Simulation summary

When tetragonal K₂SBrCl₅ in I4mm is calculated with PET-MAD-S 1.6+D3(BJ) (machine-learned potential), the unit cell volume is 459.7 Å³, the number of atoms in the cell is 18 and the volume per atom is 25.54 Å³.
We ran r2SCAN on orthorhombic ScHf₂Ag in Pmma and found that its unit cell volume is 169.4 Å³, its number of formula units Z is 2 and its volume per atom is 21.18 Å³.
When cubic RuRhGa₂ in Fm3̄m is calculated with MS2, the unit-cell volume (16 atoms) is 214.5 Å³ and the volume per atom is 13.40 Å³.
When monoclinic cobalt monogermanide is calculated with LDA, the cell volume V (Z = 8) is 201.2 Å³.
We ran PBEsol on monoclinic TiNbAl₆ in C2/m and found that its volume of the conventional unit cell is 249.9 Å³ and its number of atoms in the cell is 16.
When MnTi3O8 in Cmmm is calculated with r2SCAN+U, the cell volume (Z = 2) is 243.8 Å³ and the volume per atom is 10.16 Å³.
When hexagonal MoNb₄N₅ in P6̄m2 is calculated with mBEEF, the volume of the conventional unit cell (Z = 1) is 105.5 Å³.
We ran r2SCAN on orthorhombic VMo₂Cr in Cmme and found that its conventional cell volume is 2078 Å³, its number of formula units Z is 36 and its volume per atom is 14.43 Å³.
When orthorhombic C₈O₄Se₂ in Pnnm is calculated with rVV10, the unit-cell volume (28 atoms) is 412.7 Å³ and the volume per atom is 14.74 Å³.
When tetragonal Li₅PS in P4/mmm is calculated with PBEsol+D3(BJ), the conventional cell volume (7 atoms) is 92.84 Å³.
When trigonal Hf₂O in P3̄m1 is calculated with r2SCAN, the unit-cell volume is 45.47 Å³ and the number of atoms in the cell is 3.
We ran LDA on tetragonal SrLaRu₂Sn₂ in P4mm and found that its unit cell volume (6 atoms) is 145.4 Å³.
When rhombohedral Ag₆NiBr₁₂ in R3̄ is calculated with r2SCAN+U+rVV10, the volume of the conventional unit cell (hexagonal axes, 57 atoms) is 1489 Å³ and the volume per atom is 26.12 Å³.
We ran PBE+D3(BJ) on monoclinic tellurium (Te) in C2/m (remark: doubtful: it relaxed to a cell whose proportions differ from the given one's by over 8%) and found that its cell volume V (6 atoms) is 190.5 Å³ and its volume per atom is 31.75 Å³.
When monoclinic CrClBr₂ in C2/m is calculated with rev-vdW-DF2, the cell volume is 402.9 Å³ and the number of atoms in the cell is 16.
When B27 iron monoboride is calculated with revPBE, the cell volume (Z = 4) is 64.56 Å³ and the volume per atom is 8.070 Å³.
When tetragonal PdPtTeS in P4₂2₁2 is calculated with HSE06, the unit cell volume is 1006 Å³ and the number of formula units Z is 12.
We ran PBEsol on tetragonal OsGa₃ in P4₂/mnm and found that its cell volume V is 282.6 Å³ and its number of atoms in the cell is 16.
When cubic CoNi₇ in Fm3̄m is calculated with PET-OMat-S (machine-learned potential), the cell volume is 344.7 Å³, the number of atoms in the cell is 32 and the volume per atom is 10.77 Å³.
We ran PBEsol on monoclinic Ba₁₁Cd₈Bi₁₄ in C2/m and found that its cell volume is 2318 Å³ and its number of atoms in the cell is 66.
We ran PET-MAD-S 1.6 (machine-learned potential) on rhombohedral C₃Si in R3m and found that its volume of the unit cell (hexagonal axes) is 96.48 Å³ and its number of formula units Z is 3.
We ran PBEsol on orthorhombic Sn₄SiGe₃ in Pmm2 and found that its unit-cell volume is 224.7 Å³ and its number of formula units Z is 1.
We ran r2SCAN on cubic Na₃OCl in Pm3̄m and found that its volume of the unit cell is 89.08 Å³, its number of atoms in the cell is 5 and its volume per atom is 17.82 Å³.
We ran r2SCAN on RhSnF6 in P-1 and found that its cell volume V (Z = 1) is 110.2 Å³.